With r2SCAN+SOC, we obtain for PdSr₂Ba₃ (Immm) a density of states within about 0.2 eV of the Fermi level of 0.956 states/eV per atom.
With DFT-r2SCAN, we obtain for ScHo₃O₆ (R-3) a lattice thermal conductivity along a at 300 K by the Boltzmann equation in r2SCAN of 12.96 W/(m K), a lattice thermal conductivity along b at 300 K by the Boltzmann equation in r2SCAN of 12.96 W/(m K), a lattice thermal conductivity along c at 300 K by the Boltzmann equation in r2SCAN of 11.36 W/(m K), a free path beyond which half of the heat is carried at 300 K by the Boltzmann equation in r2SCAN of 136.0 nm, a mean lattice thermal conductivity with one isotope of each element at 300 K by the Boltzmann equation in r2SCAN of 12.43 W/(m K) and a share of the heat-carrying phonons' scattering that is by four-phonon collisions at 300 K by the Boltzmann equation in r2SCAN of 2.4 %.
Calculations on GaLa₃O₆ (201) (Cmc2₁) with DFT-r2SCAN yield a surface energy of 1.10 J/m².
Calculations on O-site Cl in Au₂CaO₄ (I4₁/a) with r2SCAN with HSE06 band edges yield a zero phonon line (hole capture at charge 0) of 2.50 eV, a mean phonon energy (hole capture at charge 0) of 50 meV and an emission peak if radiative (hole capture at charge 0) of 1.84 eV.
With DFT (LDA), we obtain for Zn₂TiSi (P4/mmm) ((001) in-plane biaxial strain of +2%) a lowest optical phonon at the zone centre (negative if imaginary) of 156.2 cm⁻¹.
Calculations on Sb-site O in Mg₂SrSb₂ (P-3m1) with r2SCAN+rVV10 with HSE06 band edges yield a transition level above valence band (+1/0) of 0.92 eV, a transition level below conduction band (+1/0) of 0.58 eV, a transition level above valence band (0/-1) of 1.38 eV and a transition level below conduction band (0/-1) of 0.12 eV.
Calculations on PbSrGeO₄ (P2₁2₁2₁) with DFT-r2SCAN (remark: signs depend on the cell's orientation) yield an ions' part of the Pockels coefficient (r63) of 1.40 pm/V, an ions' part of the Pockels coefficient (r41) of 0.60 pm/V and an ions' part of the Pockels coefficient (r52) of -0.85 pm/V.
Calculations on BiRuLa₃ (Pm) with r2SCAN+rVV10 yield a states at the Fermi level of 0.69 per eV per atom.
With r2SCAN+rVV10, we obtain for DyNaTe₂ (R-3m) an electron mass (in the ab plane) of 0.39 m_e and an electron mass (along c) of 0.62 m_e.
Calculations on Bi₂Y₃Sb (P-3m1) with r2SCAN+rVV10 yield a permittivity at 633 nm (ε1) of 10 and a permittivity at 633 nm (ε2) of 13.
With DFT-r2SCAN, we obtain for the (111) surface of TiCoNiIr (Pmmm) (ending in TiCoNiIr over TiCoNiIr) a moment within spheres of topmost atoms (Co) of 1.83 μB and a moment within spheres of topmost atoms (Ti) of 0.34 μB.
With N12, we obtain for Hf5Mn4Cu (P4/mmm) a density of states within about 0.2 eV of the Fermi level of 1.034 states/eV per atom, a spin polarisation near the Fermi level of -32.70 % and a largest spin moment on one atom of 0.761 μB.
Calculations on Ga₆Si₁₄Te₈₀ glass with a learned potential yield a density of 5.058 g/cm³, a number density of 27.643 atoms/nm³ and a mean coordination of 2.572.
With DFT-HSE06, we obtain for CoNiMg₁₄O₁₆ (Pmmm) a calculated band gap of 4.62 eV.
Calculations on Co₂Bi₂O₅ (I4/mmm) with r2SCAN+U+rVV10 yield a density of 8.03 g/cm³ and an energy above competing phases of 229 meV/atom.
With DFT-PBEsol, we obtain for IrRuNb₆ (Pm-3) a longitudinal speed of sound in a polycrystal of 5.883 km/s, a transverse speed of sound in a polycrystal of 3.071 km/s and an elastic Debye temperature of 400.7 K.